DFT results

When electrons in ZrSnF6 in P2/c is calculated with r²SCAN + spin-orbit coupling, the highest power factor over relaxation time (300 K) is 9.2 ×10¹⁰ W/(m K² s), the highest power factor over relaxation time (600 K) is 17 ×10¹⁰ W/(m K² s) and the highest power factor over relaxation time (900 K) is 20 ×10¹⁰ W/(m K² s).

When SnInAgSe4 in I-4 is calculated with r²SCAN+rVV10, the volume is 28.4 Å³/atom.

We ran r²SCAN+U on V2CoO6 in C2/c and found that its other spins edge below the valence band top is 0.34 eV and its other spins edge above the conduction band bottom is 0.03 eV.

We ran r2SCAN meta-GGA on Rh2VTi in Amm2 and found that its nearest neighbours (Ti–V) is 2.56 Å and its nearest neighbours (Ti–Rh) is 2.63 Å.

When Cs2NaLaBr2Cl4 in P4/mmm (P4/mmm order with 33% unlike pairs) is calculated with DFT-LDA (remark: doubtful: it includes the strain energy of another functional's geometry), the energy relative to the I4/mmm order is 45.80 meV/atom.

When PaPtKSe3 in Cmcm is calculated with r²SCAN+rVV10 shifted to the HSE06 gap, the calculated onset above band gap is 0.26 eV, the direct absorption at 589 nm is 10 per μm and the efficiency of an ideal solar cell 0.5 μm thick by direct absorption is 25.7 %.

We ran r²SCAN shifted to the HSE06 gap on IrNa2Cs2O4 in C2/m and found that its calculated onset above band gap is 0.04 eV, its onset of direct absorption at 10 per μm is 2.97 eV, its direct absorption at 589 nm is 0.00 per μm and its efficiency of an ideal solar cell 0.5 μm thick by direct absorption is 10.5 %.

We ran r2SCAN meta-GGA on Al4ZnAs4Se in R3m (at 600 kelvin) and found that its frequency below which heat is carried in 100 nm grains (50%) is 92 cm-1 and its frequency below which heat is carried in 100 nm grains (90%) is 145 cm-1.

We ran r2SCAN meta-GGA on the 197Au Mössbauer parameters of AuMg7 in Fm-3m and found that its quadrupole splitting (Au) is 0.00 mm/s.

We ran r²SCAN+rVV10 with HSE06 band edges on an I4/mmm Ba2ZnN2 (101)/P-3m1 Nd2O2S (0001) junction (remark: 4f levels left out) and found that its valence offset (film less substrate) is 0.85 eV and its conduction offset (film less substrate) is -1.86 eV.

We ran r2SCAN meta-GGA on the (101) surface of Ni2Ge in Pnma (ending in Ge over Ni and 2 Ni) and found that its outer atoms move out from slab middle (Ge) is -0.09 Å.

We ran r2SCAN meta-GGA on Sc2Cu2Ga in P4/mbm and found that its permittivity at 633 nm (ε1) is -2.3 and its permittivity at 633 nm (ε2) is 18.

We ran DFT (PBEsol) on UCo2Si2 in Fmmm (+3% biaxial strain in the (001) plane) and found that its longest distance from Si to its first shell of neighbours is 2.348 Å and its strain normal to the (001) plane is -3.341 %.

We ran r²SCAN+U shifted to the HSE06 gap on CoBa2F6 in I4/mmm and found that its refractive index at long wavelengths is 1.58, its electronic permittivity is 2.49, its refractive index at 589 nm is 1.59, its birefringence at long wavelengths is 0.004, its birefringence at 589 nm is 0.005 and its Abbe number is 80.

We ran r2SCAN meta-GGA on Ag2As2O7 in C2/m and found that its net moment is 0.00 μB/atom.

When RuVP2 in Pmc2_1 is calculated with r2SCAN meta-GGA, the elastic constant (C11) is 245 GPa, the elastic constant (C12) is 122 GPa, the elastic constant (C13) is 100 GPa, the elastic constant (C22) is 328 GPa, the elastic constant (C23) is 138 GPa and the elastic constant (C33) is 332 GPa.